Simulation summary

Ag₂₄Sb₁₃Si₁₀Se₅₃ glass / r²SCAN+rVV10 (remark: a learned potential made the glass; this method failed its lab check; its conductivities tend to be low) / AF thermal conductivity at 300 K 0.184 W/mK / thermal diffusivity at 300 K 0.121 mm²/s
Hf₀.₈₉Al₀.₁₁O₀.₉₁₂N₀.₆₈₈ glass / r²SCAN+rVV10 (remark: a learned potential made the glass; this method failed its lab check; its conductivities tend to be low) / AF thermal conductivity at 300 K 0.788 W/mK / thermal diffusivity at 300 K 0.323 mm²/s
45.5La₂O₃-29.9SiO₂-20.9HfO₂-3.7Ta₂O₅ glass (mol%) / r²SCAN+rVV10 (remark: a learned potential made the glass; this method failed its lab check; its conductivities tend to be low) / AF thermal conductivity at 300 K 0.662 W/mK / thermal diffusivity at 300 K 0.309 mm²/s
La₀.₆₁Al₀.₃₉O₁.₃₉N₀.₀₇₃ glass / r²SCAN+rVV10 (remark: a learned potential made the glass; this method failed its lab check; its conductivities tend to be low) / AF thermal conductivity at 300 K 0.749 W/mK / thermal diffusivity at 300 K 0.351 mm²/s
As₁₉Ge₁₁Se₇₀ glass / r²SCAN+rVV10 (remark: a learned potential made the glass; this method failed its lab check; its conductivities tend to be low) / AF thermal conductivity at 300 K 0.140 W/mK / thermal diffusivity at 300 K 0.108 mm²/s
71.7ZrO₂-19.6SrO-8.7Al₂O₃ glass (mol%) / r²SCAN+rVV10 (remark: a learned potential made the glass; this method failed its lab check; its conductivities tend to be low) / AF thermal conductivity at 300 K 0.902 W/mK / thermal diffusivity at 300 K 0.382 mm²/s
52HfO₂-32SiO₂-16SrO glass (mol%) / r²SCAN+rVV10 (remark: a learned potential made the glass; this method failed its lab check; its conductivities tend to be low) / AF thermal conductivity at 300 K 0.575 W/mK / thermal diffusivity at 300 K 0.270 mm²/s
74SiO₂-26SrO glass (mol%) / r²SCAN+rVV10 (remark: a learned potential made the glass; this method failed its lab check; its conductivities tend to be low) / AF thermal conductivity at 300 K 0.684 W/mK / thermal diffusivity at 300 K 0.376 mm²/s